TiCrRh₆ (space group P4/mmm)
functional: r2SCAN meta-GGA
electronic DOS at the Fermi energy: 0.86 per eV per atom

MnCo7 (space group Fm-3m), -0.5% biaxial strain in the (110) plane
functional: SevenNet-l3i5 (machine-learned potential)
energy relative to the unstrained structure: 0.591 meV/atom
average in-plane stress (σxx + σyy)/2 (tensile > 0): -1.873 GPa